Simulation summary

r2SCAN gives alpha-gallium arsenate a cohesive energy of 4.50 eV per atom.
r2SCAN+rVV10 predicts that cubic BaTiO3 (space group Pm-3m) has a cohesive energy of 6.62 eV per atom.
r2SCAN predicts that B1 magnesium oxide has a cohesive energy of 5.26 eV per atom. As measured, it has a cohesive energy of 1000 kJ/mol (not a direct heat of vaporisation).
diffusion Monte Carlo predicts that spinel sodium molybdate (single point on the r2SCAN geometry) has a cohesive energy of 4.79 eV per atom.
r2SCAN gives blue vitriol (CuSO4·5H2O) a cohesive energy of 3.75 eV per atom.
r2SCAN gives InNaTe2 (space group I4/mcm) a cohesive energy of 2.75 eV per atom.